Simulation summary

Experimentally, ZnO (P63mc) has a static permittivity of 8.2 (infrared value, clamped). Within GGA-PBE, ZnO (F-43m) (remark: doubtful) is found to have a static dielectric constant κ of 11.6. Within GGA-PBEsol, Hf2ZrTiO8 (Cmmm) (-2.4% biaxial strain in the (010) plane) is found to have a static dielectric constant κ of 52.0.